Cr5 Mo4 (I4/mmm, #139) by r2SCAN => energy above hull 121 meV/atom, cohesive energy 4.32 eV/atom, states at Fermi level 0.27 per eV per atom, unenhanced Sommerfeld coefficient 5.76 mJ/(mol K²), density 8.39 g/cm³
Pt1 Rh1 Sc1 Sn1 (I-4m2, #119) by PBEsol+DMFT => electronic heat capacity coefficient γ 3.076 mJ/(mol K²)
Au1 Hf1 Zn2 (F-43m, #216) by r2SCAN => energy above hull 64 meV/atom, cohesive energy 3.49 eV/atom, states at Fermi level 0.30 per eV per atom, unenhanced Sommerfeld coefficient 2.80 mJ/(mol K²), density 12.64 g/cm³, formation energy with spin-orbit coupling -0.325 eV/atom
Au2 Ba1 Bi4 (Cmmm, #65) by r2SCAN+rVV10 => energy above hull 81 meV/atom, cohesive energy 3.19 eV/atom, states at Fermi level 0.38 per eV per atom, unenhanced Sommerfeld coefficient 6.30 mJ/(mol K²), density 10.96 g/cm³, formation energy with spin-orbit coupling -0.331 eV/atom
Ag4 Hf1 Te4 (I-42m, #121) by r2SCAN+rVV10 => isochoric heat capacity (50 K) 121.5 J/(mol K), isochoric heat capacity (100 K) 183.6 J/(mol K), isochoric heat capacity (200 K) 212.4 J/(mol K), isochoric heat capacity (298 K) 218.7 J/(mol K), isochoric heat capacity (600 K) 223.2 J/(mol K), isochoric heat capacity (1000 K) 224.1 J/(mol K)
TiTaCoAl5 (P4/mmm) by PBEsol+DMFT (remark: not the ground state) => electronic heat capacity coefficient γ 23.664 mJ/(mol K²)
Mn (I-43m, #217) by r2SCAN => isochoric heat capacity (50 K) 6.0 J/(mol K), isochoric heat capacity (100 K) 15.3 J/(mol K), isochoric heat capacity (200 K) 21.7 J/(mol K), isochoric heat capacity (298 K) 23.4 J/(mol K), isochoric heat capacity (600 K) 24.5 J/(mol K), isochoric heat capacity (1000 K) 24.8 J/(mol K) [experimental value: heat capacity 26.2 J/(mol K) (293 K)]
B8 Co3 Fe5 (Cm, #8) by PBEsol+DMFT => electronic heat capacity coefficient γ 100.98 mJ/(mol K²)